DFT results

| Crystal | Functional | Remark | Result |
|---|---|---|---|
| CdSe(000-1) covered by MoSi2 | r2SCAN with HSE06 band edges | this method failed a lab check: a barrier's change between two contacts on one III–V crystal; this method failed a lab check: a barrier's change between two nitrides or other such compounds on Si or Ge | n-type barrier height 0.173 eV; p-type barrier height 1.24 eV |
| Si(001) covered by Rh2Ge | r2SCAN with HSE06 band edges | - | n-type barrier height 0.63 eV; p-type barrier height 0.49 eV |
| Zr5Si3 on BeTe(110) | r2SCAN with HSE06 band edges | this method failed a lab check: a barrier's change between two contacts on one III–V crystal; this method failed a lab check: a barrier's change between two nitrides or other such compounds on Si or Ge | n-type barrier height 1.31 eV; p-type barrier height 1.09 eV |
| Ru(0001)/AlF3(11−20) (rhombohedral trifluoride structure) | r2SCAN+rVV10 with HSE06 band edges | - | n-type barrier height 2.92 eV |